Simulation summary

Within r2SCAN+U, quasi-harmonic to first order, spinel MnFe2O4 (Fd-3m) is found to have an α_c (300 K, r²SCAN+U) of 6.4 10⁻⁶/K. In experiments on it, the linear thermal expansion coefficient is 12.5 10⁻⁶/K (spinel, mean value).